DFT results

Cd2WMoO8 (I-4) / AFQMC on the volume (with the RPA's size correction) / bulk modulus by AFQMC: 120 GPa / volume by AFQMC: 12.35 Å³ per atom / correction by AFQMC to the volume: -0.8 %